DFT results

When WOS in Cmmm is calculated with PBEsol, the volume of the unit cell (Z = 4) is 169.5 Å³. When FeCuZn<sub>6</sub> in P4/mmm, #123 is calculated with PBEsol (remark: not the ground state), the unit cell volume (Z = 1) is 102.4 Å³ and the volume per atom is 12.80 Å³. When RhPt<sub>4</sub>Al<sub>5</sub> in P4/m, #83 is calculated with TM, the cell volume V (Z = 1) is 140.5 Å³. When TiRh<sub>3</sub>Zn<sub>2</sub> in P4/mmm, #123 is calculated with r2SCAN, the volume of the conventional unit cell (Z = 1) is 82.38 Å³ and the volume per atom is 13.73 Å³. When Ti<sub>3</sub>W<sub>3</sub>C<sub>4</sub> in P3m1, #156 is calculated with PBEsol, the volume of the unit cell is 120.0 Å³ and the number of atoms in the cell is 10. When Rb<sub>2</sub>LiMoCl<sub>6</sub> in P-6m2, #187 is calculated with r2SCAN+U+rVV10, the cell volume is 519.8 Å³, the number of atoms in the cell is 20 and the volume per atom is 25.99 Å³. When zircon-type ScPO<sub>4</sub> in I4<sub>1</sub>/amd, #141 is calculated with HSE06+D3, the unit cell volume (24 atoms) is 246.2 Å³. When Ti<sub>2</sub>As in I4/mmm, #139 is calculated with r2SCAN, the unit-cell volume is 190.8 Å³ and the number of formula units Z is 4. We ran r2SCAN on YSc<sub>3</sub>O<sub>6</sub> in P2<sub>1</sub>/m, #11 and found that its unit-cell volume (20 atoms) is 230.0 Å³. When K<sub>2</sub>HgTiSe<sub>4</sub> in I-42m, #121 is calculated with LDA, the unit-cell volume (16 atoms) is 399.2 Å³. We ran PET-OMAD-S (machine-learned potential) on NbWSi<sub>4</sub> in C2/m, #12 and found that its volume of the unit cell is 166.7 Å³ and its number of atoms in the cell is 12. When TiAg<sub>2</sub>Al in Fm-3m, #225 is calculated with r2SCAN, the unit cell volume (Z = 4) is 262.8 Å³. When MnPtReO7 in C2/m is calculated with r2SCAN, the cell volume V (Z = 4) is 495.6 Å³. When MgCd<sub>2</sub>ZnO<sub>4</sub> in R3m, #160 is calculated with MACE-MPA-0 (machine-learned potential), the unit cell volume (hexagonal axes) is 349.6 Å³ and the number of formula units Z is 3. When MgHg<sub>3</sub>S<sub>2</sub>Te<sub>2</sub> in R3m, #160 is calculated with optB88-vdW, the unit cell volume (hexagonal axes) is 743.6 Å³ and the number of formula units Z is 3. When fresnoite-type K<sub>2</sub>V<sub>3</sub>O<sub>8</sub> is calculated with r2SCAN+U, the conventional cell volume (26 atoms) is 415.7 Å³. When Y4Pd15In in P4/mmm is calculated with r2SCAN, the unit cell volume (Z = 1) is 338.8 Å³. We ran PET-OMat-S (machine-learned potential) on Zr<sub>2</sub>HfCN<sub>2</sub> in I4/mmm, #139 and found that its unit cell volume (12 atoms) is 147.4 Å³. We ran PBEsol on NaLa2TlSe4 in P2/m and found that its conventional cell volume is 237.2 Å³ and its number of atoms in the cell is 8. When Na2CrMoO4 in R-3m is calculated with r2SCAN+U, the unit cell volume (hexagonal axes) is 261.8 Å³ and the number of atoms in the cell is 24. When hexagonal close-packed Pb is calculated with rev-vdW-DF2, the unit-cell volume (2 atoms) is 61.66 Å³. When Ba<sub>7</sub>V<sub>4</sub>O<sub>17</sub> in R-3m, #166 is calculated with HSE06, the unit cell volume (hexagonal axes) is 1530 Å³ and the number of atoms in the cell is 84. When Mg<sub>8</sub>PdAl<sub>15</sub>O<sub>32</sub> in R-3m, #166 is calculated with r2SCAN, the cell volume V (hexagonal axes, Z = 3) is 1608 Å³. When D0a TiCu<sub>3</sub> is calculated with HSE12, the unit-cell volume (Z = 2) is 102.9 Å³. When Li<sub>2</sub>CuBe in F-43m, #216 is calculated with r2SCAN, the unit cell volume (Z = 4) is 185.6 Å³. We ran PBE+D3(BJ) on VSnS<sub>4</sub> in P-3m1, #164 and found that its volume of the unit cell (Z = 1) is 117.7 Å³. We ran r2SCAN on Na2HgCdF6 in P21/c and found that its volume of the unit cell (20 atoms) is 286.6 Å³ and its volume per atom is 14.33 Å³. When SiSb<sub>4</sub>Se<sub>7</sub> in P-3m1, #164 is calculated with rVV10, the volume of the unit cell (Z = 1) is 324.5 Å³. We ran r2SCAN on NiPb in P63/mmc and found that its unit cell volume (4 atoms) is 74.64 Å³. We ran PBEsol on Li<sub>2</sub>TaNbO<sub>6</sub> in R3, #146 and found that its unit cell volume (hexagonal axes) is 314.8 Å³, its number of formula units Z is 3 and its volume per atom is 10.49 Å³. We ran HSE06+D3 on C<sub>4</sub>H<sub>2</sub>O<sub>2</sub>N<sub>4</sub>Se<sub>9</sub> in C2, #5 and found that its unit-cell volume (Z = 2) is 805.1 Å³. When Ca<sub>2</sub>RhSi in P2<sub>1</sub>/m, #11 is calculated with r2SCAN, the cell volume V (Z = 2) is 199.8 Å³.